Calculated properties

1. BSe (#166), pressure: 1.5 GPa: r2SCAN+D3(BJ) lowest zone-center optical phonon frequency (negative if imaginary) 134.2 cm^-1
2. CaAu₂Ge₂ (#139): hybrid DFT (HSE06) lowest zone-center optical phonon frequency (negative if imaginary) 26.20 cm^-1
3. PtAuAgZn (#99): PET-MAD-S 1.6 (machine-learned potential) lowest zone-center optical phonon frequency (negative if imaginary) 57.24 cm^-1
4. Zr₂InN (#166): DFT (r2SCAN) lowest zone-center optical phonon frequency (negative if imaginary) 89.34 cm^-1, basal-plane ρe-ph at 300 K 29.33 μΩ·cm, phonon-limited electrical resistivity ρc at 300 K 34.15 μΩ·cm, electron-phonon coupling constant λ 0.445, electron mean free path (EMFP) at 300 K 6.576 nm
5. NbFeCoSi (F-43m): optB88-vdW lowest zone-center optical phonon frequency (negative if imaginary) 196.3 cm^-1
6. CdZn₅S₄Te₂ (#156): PET-MAD-S 1.6 (machine-learned potential) lowest zone-center optical phonon frequency (negative if imaginary) 22.14 cm^-1, average lattice thermal conductivity at 300 K 3.853 W m⁻¹ K⁻¹, lattice thermal conductivity κ⊥ (normal to c) at 300 K 4.682 W m⁻¹ K⁻¹, c-axis κ_lat at 300 K 2.196 W m⁻¹ K⁻¹, directionally averaged lattice thermal conductivity at 300 K without isotope scattering 3.943 W m⁻¹ K⁻¹
7. Li₂NbSbO₆ (#148): DFT (r2SCAN) lowest zone-center optical phonon frequency (negative if imaginary) 118.5 cm^-1
8. Ni₂CuPb (#139): hybrid DFT (HSE06) lowest zone-center optical phonon frequency (negative if imaginary) 119.0 cm^-1